First-principles data

Q: What does DFT-r2SCAN give for an YTa2N4(130) slab (space group Cmcm) (YN termination above 2 N)?
A: The tensile surface stress averaged over directions is 2.9 N/m.